Ag$_{2}$Cu$_{3}$Al$_{2}$ (No. 12)
functional: r2SCAN+SOC
unit-cell volume (Z = 2): 195.3 Å³

CsCu$_{4}$Se$_{3}$ (No. 123)
functional: r2SCAN
conventional cell volume (Z = 1): 168.9 Å³

Ca2Ag (I4/mcm)
functional: r2SCAN
volume of the conventional unit cell (Z = 4): 372.0 Å³

Ti3Nb3C2N4 (P3m1)
functional: MACE-MPA-0 (machine-learned potential)
unit-cell volume: 124.6 Å³
number of atoms in the cell: 12
volume per atom: 10.38 Å³

Cu$_{3}$VSe$_{2}$S$_{2}$ (No. 35)
functional: r2SCAN
cell volume (Z = 2): 328.8 Å³
volume per atom: 20.55 Å³

TaCuZn (No. 74)
functional: PBE
unit cell volume: 172.9 Å³
number of atoms in the cell: 12

In2SbS (P4/mmm)
functional: r2SCAN+rVV10
unit cell volume (4 atoms): 99.48 Å³

Na$_{2}$OsF$_{7}$ (No. 2)
functional: r2SCAN+rVV10
unit-cell volume (Z = 6): 858.6 Å³
volume per atom: 14.31 Å³

K2CuAgHf2Se6 (Amm2)
functional: rev-vdW-DF2
volume of the conventional unit cell (Z = 2): 580.5 Å³

ZrS$_{5}$ (No. 63)
functional: rev-vdW-DF2
volume of the conventional unit cell: 533.8 Å³
number of atoms in the cell: 24

KHS (No. 107)
functional: PBEsol
unit cell volume: 148.3 Å³
number of formula units Z: 2
volume per atom: 24.71 Å³

La$_{2}$TiZnTa$_{2}$O$_{2}$ (No. 115)
functional: vdW-DF-cx
cell volume V: 163.8 Å³
number of formula units Z: 1

CuGaSn (No. 69)
functional: PET-OMat-S (machine-learned potential)
conventional cell volume (Z = 8): 443.1 Å³

ErHfN$_{2}$ (No. 227)
functional: r2SCAN
unit cell volume: 804.5 Å³
number of formula units Z: 16

Sc$_{4}$Cu$_{3}$In (No. 166)
functional: r2SCAN
unit-cell volume (hexagonal axes, 24 atoms): 440.2 Å³
volume per atom: 18.34 Å³

Ba$_{2}$Fe$_{2}$O$_{5}$ (No. 38)
functional: r2SCAN
volume of the conventional unit cell (18 atoms): 265.3 Å³

BaPbHfNbO6 (P42/mmc)
functional: MACE-MPA-0 (machine-learned potential)
cell volume V: 288.8 Å³
number of formula units Z: 2

GdHg$_{3}$ (No. 194)
functional: r2SCAN
unit cell volume: 190.9 Å³
number of formula units Z: 2
volume per atom: 23.86 Å³

BaSO$_{3}$ (No. 11)
functional: PET-OMat-S+D3(BJ) (machine-learned potential)
unit cell volume (10 atoms): 165.7 Å³

In$_{3}$Te$_{4}$ (No. 227)
functional: PET-MAD-S 1.6 (machine-learned potential)
cell volume: 1924 Å³
number of formula units Z: 8
volume per atom: 34.36 Å³

Na3VB6O13 (P212121)
functional: vdW-DF-cx
cell volume V (Z = 4): 984.4 Å³

Ag$_{4}$Cl$_{2}$IBr (No. 82)
functional: HSE12s
unit cell volume: 490.0 Å³
number of atoms in the cell: 16
volume per atom: 30.63 Å³

Sc$_{2}$PbSnO$_{6}$ (No. 146)
functional: HSE06
unit-cell volume (hexagonal axes): 390.3 Å³
number of atoms in the cell: 30
volume per atom: 13.01 Å³

Ti$_{3}$Si (No. 59)
functional: PBEsol
cell volume V: 120.5 Å³
number of formula units Z: 2
volume per atom: 15.06 Å³